{"formula": "Cu3SbSe3", "sg": "Pnma", "case": "on the r2SCAN structure", "xc": "B3LYP", "calculated direct gap Eg^dir [eV]": 1.90}
{"formula": "monoclinic Rb₂TlCeCl₆", "sg": "No. 14", "xc": "r²SCAN+U", "total magnetic moment per atom [μB per atom]": 0.1}
{"formula": "Y5Ir", "sg": "C2/m", "xc": "DFT-r2SCAN", "calculated band gap with SOC [eV]": 0.00}
{"formula": "P63/mmc LiO(0001) on P-3m1 SrMg2N2(0001)", "xc": "r²SCAN+rVV10", "ideal work of separation (W_sep) [J/m2]": 1.82, "shortest interatomic distance across the interface [Å]": 1.60, "interfacial dipole [eV]": -1.14}